{"formula": "orthorhombic Pd4Al3", "sg": "Immm, No. 71", "xc": "HSE06", "unit-cell volume [Å³]": 205.2, "number of atoms in the cell": 14, "volume per atom [Å³]": 14.66}
{"formula": "tetragonal GeSb2S4", "sg": "I-4m2, No. 119", "xc": "GGA-PBEsol", "unit-cell volume [Å³]": 314.0, "number of formula units Z": 2}
{"formula": "rhombohedral Ta6NbC7", "sg": "R-3m, No. 166", "xc": "GGA-PBEsol", "unit-cell volume (hexagonal axes) [Å³]": 460.8, "number of atoms in the cell": 42}
{"formula": "NaCl-type lutetium nitride", "xc": "GGA-PBE", "unit-cell volume (Z = 4) [Å³]": 106.1, "volume per atom [Å³]": 13.26}
{"formula": "trigonal Ca2InTe2I3", "sg": "P3m1, No. 156", "xc": "r2SCAN+rVV10", "unit-cell volume [Å³]": 307.8, "number of formula units Z": 1}
{"formula": "trigonal W3Mn2Al", "sg": "P-3m1, No. 164", "xc": "r²SCAN", "unit-cell volume [Å³]": 88.44, "number of atoms in the cell": 6}
{"formula": "trigonal Co6NiTa2Ti2", "sg": "P3m1, No. 156", "xc": "GGA-PBEsol", "unit-cell volume (Z = 1) [Å³]": 138.0, "volume per atom [Å³]": 12.55}
{"formula": "trigonal NiInAsO6", "sg": "P312, No. 149", "xc": "r2SCAN+rVV10", "unit-cell volume [Å³]": 91.35, "number of formula units Z": 1, "volume per atom [Å³]": 10.15}
{"formula": "Rh6Sn4B", "sg": "P63/mmc", "xc": "r²SCAN", "unit-cell volume (Z = 2) [Å³]": 376.0, "volume per atom [Å³]": 17.09}
{"formula": "tetragonal Rb4Ir4Pt4Ge3SiAs4", "sg": "P4mm, No. 99", "xc": "r²SCAN", "unit-cell volume [Å³]": 465.0, "number of atoms in the cell": 20}
{"formula": "TiAl3", "sg": "Pmmm", "xc": "GGA-PBEsol", "unit-cell volume (Z = 1) [Å³]": 63.81, "volume per atom [Å³]": 15.95}
{"formula": "Hf4AlC2N", "sg": "P63/mmc", "xc": "r²SCAN", "unit-cell volume (Z = 2) [Å³]": 227.7}